Computed values

Task: estimate the an independent-particle absorption spectrum (r2SCAN, shifted to HSE06's gap) result for WTe<sub>2</sub> (space group P6<sub>3</sub>/mmc, hexagonal).
Answer: calculated height of the onset of absorption above the band gap 0.52 eV, birefringence at 589 nm 0.691 and refractive index at 589 nm 4.72

Task: estimate the an independent-particle absorption spectrum (r2SCAN, shifted to HSE06's gap) result for FeGaAlSe<sub>4</sub> (space group I-4, tetragonal) (gap: HSE06, wavelength: 589, thickness: 500).
Answer: calculated height of the onset of absorption above the band gap 0.16 eV, refractive index at 589 nm 2.40 and birefringence at 589 nm 0.018